Computed values

[r2SCAN+SOC] chalcopyrite Ga₀.₅Al₀.₅P: thermoelectric power of the undoped crystal at 900 K = -155 uV/K